Computed values

Within r2SCAN meta-GGA, AuRh4Ti3 in R-3m, no. 166 is found to have a unscreened plasma energy of free electrons of 2.91 eV, a least unscreened plasma energy over polarisations of 2.69 eV, a lowest plasmon of 12.53 eV, a sunlight absorbed by an opaque piece of 44 %, a daylight through a 10 nm film of 17 % and a width of hyperbolic range of 0.00 eV. Within r2SCAN meta-GGA, NiCo3V12 in Pmmm, no. 47 is found to have a unscreened plasma energy of free electrons of 2.80 eV, a least unscreened plasma energy over polarisations of 2.71 eV, a lowest plasmon of 11.67 eV, a plasmonic quality −ε1/ε2 at 633 nm of 0.32, a sunlight absorbed by an opaque piece of 31 % and a daylight through a 10 nm film of 11 %. Within r2SCAN meta-GGA, CaLi2 in Fd-3m, no. 227 is found to have a unscreened plasma energy of free electrons of 5.63 eV, a lowest plasmon of 5.26 eV, a plasmonic quality −ε1/ε2 at 633 nm of 5.1, a sunlight absorbed by an opaque piece of 11 %, a daylight through a 10 nm film of 73 % and a mean interband ε2 from 800 to 2500 nm of 5.4. NaCl-type PaP was studied in r2SCAN meta-GGA, where its unscreened plasma energy of free electrons equals 3.07 eV, its lowest plasmon equals 13.16 eV, its sunlight absorbed by an opaque piece equals 51 %, its daylight through a 10 nm film equals 58 % and its mean interband ε2 from 800 to 2500 nm equals 32. Y3HfPd12 in P4/mmm was studied in r2SCAN meta-GGA, where its unscreened plasma energy of free electrons equals 3.96 eV, its lowest plasmon equals 9.53 eV, its sunlight absorbed by an opaque piece equals 50 %, its daylight through a 10 nm film equals 15 %, its width of hyperbolic range equals 0.00 eV and its mean interband ε2 from 800 to 2500 nm equals 7.2. Zn2ScSi2 in C2/m, no. 12 was studied in r2SCAN meta-GGA, where its unscreened plasma energy of free electrons equals 5.07 eV, its least unscreened plasma energy over polarisations equals 3.31 eV, its lowest plasmon equals 15.05 eV, its sunlight absorbed by an opaque piece equals 43 %, its daylight through a 10 nm film equals 23 % and its width of hyperbolic range equals 0.00 eV. Sn3Pd4Ba2 in Cmce, no. 64 was studied in r2SCAN meta-GGA, where its unscreened plasma energy of free electrons equals 3.13 eV, its least unscreened plasma energy over polarisations equals 2.69 eV, its lowest plasmon equals 12.06 eV, its plasmonic quality −ε1/ε2 at 633 nm equals 0.37, its sunlight absorbed by an opaque piece equals 42 % and its daylight through a 10 nm film equals 41 %. Within r2SCAN meta-GGA, GaIrY2 in P4/mmm, no. 123 is found to have a unscreened plasma energy of free electrons of 4.83 eV, a lowest plasmon of 12.53 eV, a sunlight absorbed by an opaque piece of 44 %, a daylight through a 10 nm film of 29 %, a width of hyperbolic range of 0.00 eV and a mean interband ε2 from 800 to 2500 nm of 30. Y3Ru2Ge3 in Cmcm was studied in r2SCAN meta-GGA, where its unscreened plasma energy of free electrons equals 2.20 eV, its least unscreened plasma energy over polarisations equals 1.80 eV, its lowest plasmon equals 16.55 eV, its sunlight absorbed by an opaque piece equals 51 %, its daylight through a 10 nm film equals 32 % and its width of hyperbolic range equals 0.00 eV. Within r2SCAN meta-GGA, ZnRh3Sc2 in P-3m1, no. 164 is found to have a unscreened plasma energy of free electrons of 4.58 eV, a least unscreened plasma energy over polarisations of 4.43 eV, a lowest plasmon of 12.26 eV, a plasmonic quality −ε1/ε2 at 633 nm of 0.21, a sunlight absorbed by an opaque piece of 43 % and a daylight through a 10 nm film of 31 %. Within r2SCAN meta-GGA, BiPd2Sb in P-6m2, no. 187 is found to have a unscreened plasma energy of free electrons of 6.91 eV, a least unscreened plasma energy over polarisations of 6.60 eV, a lowest plasmon of 14.09 eV, a plasmonic quality −ε1/ε2 at 633 nm of 1.1, a sunlight absorbed by an opaque piece of 27 % and a daylight through a 10 nm film of 29 %. AuPd4Y in F-43m, no. 216 was studied in r2SCAN meta-GGA, where its unscreened plasma energy of free electrons equals 4.70 eV, its lowest plasmon equals 9.30 eV, its plasmonic quality −ε1/ε2 at 633 nm equals 0.18, its sunlight absorbed by an opaque piece equals 38 %, its daylight through a 10 nm film equals 22 % and its mean interband ε2 from 800 to 2500 nm equals 36. Within r2SCAN meta-GGA, cubic perovskite YbRbF3 is found to have a unscreened plasma energy of free electrons of 1.44 eV, a lowest plasmon of 0.99 eV, a width of clear window above plasmon of 1.78 eV, a sunlight absorbed by an opaque piece of 87 %, a daylight through a 10 nm film of 97 % and a mean interband ε2 from 800 to 2500 nm of 0.11. AlIn3Pd4 in R3, no. 146 was studied in r2SCAN meta-GGA, where its unscreened plasma energy of free electrons equals 5.02 eV, its lowest plasmon equals 12.15 eV, its plasmonic quality −ε1/ε2 at 633 nm equals 0.22, its sunlight absorbed by an opaque piece equals 38 %, its daylight through a 10 nm film equals 24 % and its width of hyperbolic range equals 0.00 eV. CuPt2Hf in Pmmn, no. 59 was studied in r2SCAN meta-GGA, where its unscreened plasma energy of free electrons equals 5.21 eV, its least unscreened plasma energy over polarisations equals 3.89 eV, its lowest plasmon equals 12.73 eV, its sunlight absorbed by an opaque piece equals 44 %, its daylight through a 10 nm film equals 22 % and its width of hyperbolic range equals 0.00 eV. Within r2SCAN meta-GGA, cubic Laves phase Ni2Zr is found to have a unscreened plasma energy of free electrons of 3.46 eV, a lowest plasmon of 8.50 eV, a plasmonic quality −ε1/ε2 at 633 nm of 0.50, a sunlight absorbed by an opaque piece of 35 %, a daylight through a 10 nm film of 21 % and a mean interband ε2 from 800 to 2500 nm of 56.